Simulation summary

Task: estimate the r²SCAN+U result for Ba4NiTc2O12 [R-3m].
Answer: energy of formation -2.37 eV/atom

Q: What does HSEsol give for a 2D slab of Hf3S4Se2 [P31m, #157] (1 layer) (remark: doubtful)?
A: The surface electron affinity is 4.92 eV.

Q: What does r2SCAN give for SrCaAl2 [Amm2, #38]?
A: The width of hyperbolic range is 0.00 eV and the mean interband ε2 from 800 to 2500 nm is 21.

Task: estimate the r²SCAN+rVV10 result for In3GaSb4 [I-42m, #121].
Answer: lattice thermal conductivity in its best direction at 300 K by the Boltzmann equation in r2SCAN 11.92 W/(m K) and rise in the lattice thermal conductivity in r2SCAN with dispersion forces at 300 K with one isotope of each element 0.45 %

Q: What does r2SCAN give for CaHg3 [P63/mmc]?
A: The mean Bader charge (Ca) is 1.43 e and the mean Bader charge (Hg) is -0.48 e.

Q: What does r²SCAN+rVV10 give for scandium(III) telluride [C2/m, #12]?
A: The energy above hull is 0.0 meV/atom, the cohesive energy is 4.63 eV/atom, the density is 5.29 g/cm³ and the formation energy with spin-orbit coupling is -1.432 eV/atom.
As measured, Sc2Te3 (hexagonal) has a density of 5.29 g/cm³ (298 K). As measured, Sc2Te3 (phase not stated) has a cohesive energy of 4.38 eV per atom (heats of formation).

Task: estimate the r²SCAN+rVV10 result for C3H9Li2NO7S [P-1, #2].
Answer: elastic constant (C45) 0.9 GPa, elastic constant (C46) -2.1 GPa and elastic constant (C56) 6.3 GPa

Task: estimate the PBEsol result for KGeP [R3m, #160].
Answer: lowest optical phonon at the zone centre (negative if imaginary) 96.62 cm⁻¹

Task: estimate the HSE06 result for CoPdAgIn [Pmmm, #47].
Answer: net moment 0.48 μB/atom

Q: What does r2SCAN give for La3Ag2Sn4 [C2/m, #12]?
A: The field gradient Vzz (Ag) is 3.14 ×10²¹ V/m² and the field gradient's asymmetry (Ag) is 0.09.

Q: What does r2SCAN give for Ba2Pd4ZnIn3 [P-4m2]?
A: The interband ε2 (0.5 eV) is 56, the interband ε2 (0.75 eV) is 37, the interband ε2 (1 eV) is 36, the interband ε2 (1.25 eV) is 26, the interband ε2 (1.5 eV) is 19 and the interband ε2 (2 eV) is 10.

Q: What does LDA (VWN) give for BaPdInSn2 [I4mm]?
A: The computed band gap is 0.00 eV.

Task: estimate the r2SCAN result for Ba4RhRe2O12 [R3m, #160].
Answer: volume 14.3 Å³/atom

Task: estimate the r²SCAN+rVV10 result for orthorhombic palladium disulfide [Pbca, #61] (at 600 K).
Answer: median free path (heat carriers) 40 nm, median speed (heat carriers) 3.3 km/s and median lifetime (heat carriers) 12 ps

Task: estimate the r²SCAN+rVV10 result for NaPbAuS2 [P2/c, #13].
Answer: mean electron mass 0.33 m_e

Task: estimate the r²SCAN+U result for Fe2O(BO3) [Pmc21, #26].
Answer: hole mass (along a) 6.7 m_e